Ni(BF4)F2 [C2/m] was studied in r²SCAN+rVV10, where its unit cell volume equals 352.6 Å³, its number of formula units Z equals 4 and its volume per atom equals 11.02 Å³.
La₂Y₃Pt₂In₄ [Pbam] was studied in r²SCAN, where its unit cell volume (Z = 2) equals 571.1 Å³.
Ga₃AlP₃N [Amm2] was studied in r²SCAN+D3(BJ), where its unit cell volume equals 278.6 Å³ and its number of atoms in the cell equals 16.
CaSc₅Ga₆ [C2/m] was studied in r²SCAN, where its unit-cell volume (24 atoms) equals 464.4 Å³.